DFT results

ScRh2CuB (space group #123) was studied in PET-OMat-S (machine-learned potential), where its volume of the unit cell (Z = 1) equals 68.29 Å³ and its volume per atom equals 13.66 Å³. Within r2SCAN, Ba2Ga2O5 (space group #12) is found to have a volume of the unit cell (Z = 2) of 270.8 Å³. MgI2 (space group #166) was studied in LDA, where its volume of the unit cell (hexagonal axes) equals 290.7 Å³ and its number of formula units Z equals 3. Within AM05, Pd is found to have a volume of the unit cell (4 atoms) of 57.52 Å³. CaGa2 (space group #227) was studied in PET-OMat-S (machine-learned potential), where its volume of the unit cell (24 atoms) equals 510.4 Å³. Within r2SCAN, YbOsSi (space group #129) is found to have a volume of the unit cell of 115.6 Å³, a number of atoms in the cell of 6 and a volume per atom of 19.26 Å³. Within PET-MAD-S 1.6+D3(BJ) (machine-learned potential), Hg3CdSeTe3 (space group #25) is found to have a volume of the unit cell of 266.4 Å³ and a number of formula units Z of 1. Mo (space group Im-3m) was studied in r2SCAN, where its volume of the unit cell equals 31.36 Å³, its number of atoms in the cell equals 2 and its volume per atom equals 15.68 Å³.